Calculated properties

Calculations on Cd2CuV (space group P4/mmm, no. 123) with r²SCAN (remark: not the ground state; doubtful) yield a bulk modulus K of 88 GPa. With r²SCAN, we obtain for the La3NSi (001) surface (space group Pnma, no. 62) (remark: perhaps lowered by a distortion) a surface formation energy of 0.74 J m⁻². Calculations on the (001) surface of CaTiF5 (space group C2/c) (ending in half a plane of CaF over F, from the bulk band edges) with r2SCAN+U yield a CBM depth below vacuum of 3.83 eV. Calculations on AgTi3 (space group Pm-3n, no. 223) with r²SCAN yield a distance between nearest titanium atoms of 2.56 Å and a nearest-neighbour bond length d(Ti–Ag) of 2.87 Å.